DFT results

r2SCAN+rVV10 predicts that GeNTe in Cm, monoclinic has a calculated energy gap of the non-polar reference of 1.30 eV. r2SCAN+U gives CrZrTiO6 in P42nm an E above hull of 103 meV atom⁻¹ and a crystallographic density Dx of 4.86 g/cm³. r2SCAN meta-GGA gives Fe₄Rh₃Pd in P4/mmm, tetragonal a Fe 3d orbital occupancy per atom of 6.4, a centroid of the occupied Fe 3d PDOS (EF = 0) of -3.83 eV, a Rh 4d orbital occupancy per atom of 8.4, a centroid of the occupied Rh 4d PDOS (EF = 0) of -3.21 eV, a Pd 4d orbital occupancy per atom of 9.4 and a centroid of the occupied Pd 4d PDOS (EF = 0) of -3.74 eV. r2SCAN meta-GGA predicts that Ti16C8BiAs7 in P-6m2 has a crystallographic density Dx of 6.11 g/cm³, an energy relative to the most stable decomposition products of 53 meV atom⁻¹, an atomisation energy per atom of 5.89 eV/atom and a density of states at the Fermi level of 0.57 per eV per atom. HSE06 hybrid DFT predicts that Ru₃Rh₂CoAl₆ in C2/m, monoclinic has a DOS within ~0.4 eV of EF of 0.218 states/eV per atom. r2SCAN+rVV10 gives ordered Ge₀.₅Si₀.₅ (210) in Pnma, orthorhombic a surface energy of 1.51 J/m^2. rev-vdW-DF2 predicts that Be₂F₃I in Cm, monoclinic has a V/N of 19.0 Å³/atom. DFT-LDA predicts that Sc₄TiMnNi₆ in P3̄m1, trigonal (remark: doubtful: it includes the strain energy of another functional's geometry) has an E_form of -0.44 eV/atom. r2SCAN meta-GGA gives HfTi2Ir in Immm a V/N of 17.1 Å³/atom. r2SCAN meta-GGA gives Tl2GeBr2F2 in I4/mmm a shortest Ge–F bond length of 2.27 Å, a shortest Ge–Br bond length of 2.87 Å and a shortest Tl–F bond length of 3.09 Å. r2SCAN meta-GGA predicts that Y₂Co₂In in Cmmm, orthorhombic has an E_form of -0.34 eV/atom. r2SCAN+rVV10 predicts that Tl₂CuBr₄ in P4/mmm, tetragonal has an E above hull of 39 meV atom⁻¹, an atomisation energy per atom of 2.80 eV/atom, a crystallographic density Dx of 5.64 g/cm³ and a ΔEf with SOC of -0.637 eV/atom. r2SCAN meta-GGA predicts that TbFeGe₂ in P2₁/m, monoclinic has a net non-4f magnetic moment of 0.00 μB per formula unit. r2SCAN meta-GGA gives K₃ScSb₂O₆ in P3̄m1, trigonal (at 300 kelvin) a third-order anharmonic force in classically sampled thermal configurations as a percent of the harmonic force of 20, a four-phonon percentage of the total scattering rate of heat-carrying phonons of 14 and a Wigner coherence term as a percentage of total κL of 10. r2SCAN+rVV10 with HSE06 band edges gives W(110) on Pb-ended PbTiO3(100) (tetragonal perovskite structure) an electron barrier height of 0.55 eV. r2SCAN meta-GGA gives LiSc₅S₈ in F4̄3m, cubic an E above hull of 46 meV atom⁻¹, an atomisation energy per atom of 5.34 eV/atom and a crystallographic density Dx of 2.66 g/cm³. r2SCAN+D3(BJ)-ATM predicts that MgScGa (101̄0) in P6̄2m, hexagonal (film 18.1 angstroms in thickness) has a surface energy of 1.64 J/m^2. r2SCAN+U predicts that Cu2Fe3Sb(PO4)6 in P1 has a magnetization of 0.13 T. HSE06 hybrid DFT predicts that KAgZrF₆ in P312, trigonal has a calculated widest band gap in the vicinity of the Fermi level of 5.391 eV and a calculated E_gap (HOMO-LUMO) of 5.391 eV. r2SCAN+rVV10 gives MnGaSn₂S₅ in Cmc2₁, orthorhombic a G of 17.5 GPa, a Young's modulus E of 43.2 GPa, a Poisson's coefficient ν of 0.24, a crystallographic density Dx of 4.43 g/cm³, a bulk modulus of 19.7 GPa and a Ranganathan–Ostoja-Starzewski anisotropy index of 2.0. r2SCAN meta-GGA predicts that Yb5Pd2 in C2/c has a plasma frequency ωp of 1.77 eV, a root mean square (RMS) electron velocity on the Fermi surface of 2.06 ×10⁵ m/s, an interconnect figure of merit ρλ of 35.3 ×10⁻¹⁶ Ω m², a lowest Drude plasma frequency of 1.56 eV, a Drude plasma energy (maximum over directions) of 2.09 eV and a figure of merit ρλ along the optimal transport axis of 26.1 ×10⁻¹⁶ Ω m². r2SCAN meta-GGA gives VFeCo₂ in P4/mmm, tetragonal a worst-axis ρ0λ of 12.5 ×10⁻¹⁶ Ω m² and a current spin polarisation P of -61 %. r2SCAN+U gives CaLaMnSnO6 in P1 an average Bader charge of Ca of 1.61 e, an average Bader charge of La of 2.16 e, an average Bader charge of Mn of 1.84 e, an average Bader charge of Sn of 2.53 e and an average Bader charge of O of -1.36 e. HSE06 hybrid DFT gives H at an interstitial site (Hᵢ) in Ba₂ZnSb₂ in Ibam, orthorhombic an E(1+/1-) - E_VBM of 0.38 eV and an E_CBM - E(1+/1-) of 0.42 eV.